BiLa12Ni6 (Im-3, cubic) by r2SCAN -> lanthanum 5d density of states at the Fermi energy per eV per lanthanum atom 1.30, lanthanum 4f density of states at the Fermi energy per eV per lanthanum atom 0.13, nickel 3d density of states at the Fermi energy per eV per nickel atom 0.29, bismuth 6s density of states at the Fermi energy per eV per bismuth atom 0.058, bismuth 6p density of states at the Fermi energy per eV per bismuth atom 0.34
BaSr2RhIn (P4/mmm) by r2SCAN -> barium 5d density of states at the Fermi energy per eV per barium atom 0.88, strontium 4d density of states at the Fermi energy per eV per strontium atom 0.33, rhodium 4d density of states at the Fermi energy per eV per rhodium atom 0.42, indium 5s density of states at the Fermi energy per eV per indium atom 0.016, indium 5p density of states at the Fermi energy per eV per indium atom 0.68
AuCa2Ni2 (Immm, orthorhombic) by r2SCAN -> calcium 3d density of states at the Fermi energy per eV per calcium atom 0.19, nickel 3d density of states at the Fermi energy per eV per nickel atom 0.55, gold 5d density of states at the Fermi energy per eV per gold atom 0.12
Br10NaPu4 (I4/m, tetragonal) by r2SCAN+U -> plutonium 6d density of states at the Fermi energy per eV per plutonium atom 0.024, plutonium 5f density of states at the Fermi energy per eV per plutonium atom 3.20, bromine 4p density of states at the Fermi energy per eV per bromine atom 0.023
AsNiRu (P2_1/m, monoclinic) by r2SCAN -> nickel 3d density of states at the Fermi energy per eV per nickel atom 0.41, ruthenium 4d density of states at the Fermi energy per eV per ruthenium atom 1.00, arsenic 4s density of states at the Fermi energy per eV per arsenic atom 0.028, arsenic 4p density of states at the Fermi energy per eV per arsenic atom 0.11
Pt2GaSn (Pnma) by r2SCAN -> platinum 5d density of states at the Fermi energy per eV per platinum atom 0.22, gallium 4s density of states at the Fermi energy per eV per gallium atom 0.077, gallium 4p density of states at the Fermi energy per eV per gallium atom 0.28, tin 5s density of states at the Fermi energy per eV per tin atom 0.063, tin 5p density of states at the Fermi energy per eV per tin atom 0.44
CrSeTe (P3m1, trigonal) by r2SCAN+rVV10 -> chromium 3d density of states at the Fermi energy per eV per chromium atom 0.37, tellurium 5s density of states at the Fermi energy per eV per tellurium atom 0.010, tellurium 5p density of states at the Fermi energy per eV per tellurium atom 0.52, selenium 4p density of states at the Fermi energy per eV per selenium atom 0.33
AlIn5 (P4/mmm, tetragonal) by r2SCAN -> indium 5s density of states at the Fermi energy per eV per indium atom 0.13, indium 5p density of states at the Fermi energy per eV per indium atom 0.27, aluminum 3p density of states at the Fermi energy per eV per aluminum atom 0.27
AgSbTe (C2/m, monoclinic) by r2SCAN+rVV10 -> silver 4d density of states at the Fermi energy per eV per silver atom 0.070, antimony 5s density of states at the Fermi energy per eV per antimony atom 0.027, antimony 5p density of states at the Fermi energy per eV per antimony atom 0.17, tellurium 5s density of states at the Fermi energy per eV per tellurium atom 0.007, tellurium 5p density of states at the Fermi energy per eV per tellurium atom 0.33
Ag2Au3 (P4/m, tetragonal) by r2SCAN -> silver 4d density of states at the Fermi energy per eV per silver atom 0.041, gold 5d density of states at the Fermi energy per eV per gold atom 0.078
Co8RuSe8 (Fm-3m) by r2SCAN -> cobalt 3d density of states at the Fermi energy per eV per cobalt atom 0.61, ruthenium 4d density of states at the Fermi energy per eV per ruthenium atom 0.12, selenium 4p density of states at the Fermi energy per eV per selenium atom 0.16
Ti6Ir7Ga16 (Fm-3m) by r2SCAN -> titanium 3d density of states at the Fermi energy per eV per titanium atom 0.92, iridium 5d density of states at the Fermi energy per eV per iridium atom 0.34, gallium 4s density of states at the Fermi energy per eV per gallium atom 0.014, gallium 4p density of states at the Fermi energy per eV per gallium atom 0.19
Co3Dy2Ga9 (Cmcm, orthorhombic) by r2SCAN -> dysprosium 5d density of states at the Fermi energy per eV per dysprosium atom 0.47, cobalt 3d density of states at the Fermi energy per eV per cobalt atom 0.73, gallium 4s density of states at the Fermi energy per eV per gallium atom 0.022, gallium 4p density of states at the Fermi energy per eV per gallium atom 0.16
GaIrPdSnSr (P4/nmm, tetragonal) by r2SCAN -> tin 5p density of states at the Fermi energy per eV per tin atom 0.61
AgIrO6Sb (P-31c, trigonal) by r2SCAN -> silver 4d density of states at the Fermi energy per eV per silver atom 0.38, iridium 5d density of states at the Fermi energy per eV per iridium atom 0.63, antimony 5s density of states at the Fermi energy per eV per antimony atom 0.028, antimony 5p density of states at the Fermi energy per eV per antimony atom 0.025, oxygen 2p density of states at the Fermi energy per eV per oxygen atom 0.15
AgGa2Zn8 (C2/m, monoclinic) by r2SCAN -> silver 4d density of states at the Fermi energy per eV per silver atom 0.041, zinc 3d density of states at the Fermi energy per eV per zinc atom 0.007, gallium 4s density of states at the Fermi energy per eV per gallium atom 0.066, gallium 4p density of states at the Fermi energy per eV per gallium atom 0.35
FeNi2Se3 (P2_1/m, monoclinic) by r2SCAN+rVV10 -> nickel 3d density of states at the Fermi energy per eV per nickel atom 0.83, iron 3d density of states at the Fermi energy per eV per iron atom 0.43, selenium 4p density of states at the Fermi energy per eV per selenium atom 0.41
HfFeRhGa (F-43m) by r2SCAN -> hafnium 5d density of states at the Fermi energy per eV per hafnium atom 0.052, iron 3d density of states at the Fermi energy per eV per iron atom 0.13, rhodium 4d density of states at the Fermi energy per eV per rhodium atom 0.12, gallium 4s density of states at the Fermi energy per eV per gallium atom 0.002, gallium 4p density of states at the Fermi energy per eV per gallium atom 0.053
IrRh2V (Amm2, orthorhombic) by r2SCAN -> vanadium 3d density of states at the Fermi energy per eV per vanadium atom 0.40, rhodium 4d density of states at the Fermi energy per eV per rhodium atom 0.46, iridium 5d density of states at the Fermi energy per eV per iridium atom 0.40
BaGaSn (P3m1) by r2SCAN -> barium 5d density of states at the Fermi energy per eV per barium atom 0.61, gallium 4s density of states at the Fermi energy per eV per gallium atom 0.044, gallium 4p density of states at the Fermi energy per eV per gallium atom 0.29, tin 5s density of states at the Fermi energy per eV per tin atom 0.014, tin 5p density of states at the Fermi energy per eV per tin atom 0.29
Ag2BiGeS4 (Pmn2_1, orthorhombic) by r2SCAN+rVV10 -> silver 4d density of states at the Fermi energy per eV per silver atom 0.013, bismuth 6s density of states at the Fermi energy per eV per bismuth atom 0.007, bismuth 6p density of states at the Fermi energy per eV per bismuth atom 0.69, germanium 4s density of states at the Fermi energy per eV per germanium atom 0.072, germanium 4p density of states at the Fermi energy per eV per germanium atom 0.056, sulfur 3p density of states at the Fermi energy per eV per sulfur atom 0.085
AgGe2Sc (P4/mmm, tetragonal) by r2SCAN -> scandium 3d density of states at the Fermi energy per eV per scandium atom 0.64, silver 4d density of states at the Fermi energy per eV per silver atom 0.079, germanium 4s density of states at the Fermi energy per eV per germanium atom 0.057, germanium 4p density of states at the Fermi energy per eV per germanium atom 0.37
InLa4Zn (C2/m, monoclinic) by r2SCAN -> lanthanum 5d density of states at the Fermi energy per eV per lanthanum atom 0.73, lanthanum 4f density of states at the Fermi energy per eV per lanthanum atom 0.11, zinc 3d density of states at the Fermi energy per eV per zinc atom 0.009, indium 5s density of states at the Fermi energy per eV per indium atom 0.034, indium 5p density of states at the Fermi energy per eV per indium atom 0.51
Y3Zr4 (P63/m) by r2SCAN -> yttrium 4d density of states at the Fermi energy per eV per yttrium atom 1.29, zirconium 4d density of states at the Fermi energy per eV per zirconium atom 1.22